Within r2SCAN+rVV10, an intermetallic Li3Zn2Sn4(10-10) slab (P63/mmc) is found to have a surface energy per unit area of 0.92 J/m². Within HSE, intermetallic AgInSn (P2/m) is found to have an average DOS within approximately ±0.2 eV of the Fermi level of 0.362 states/eV per atom.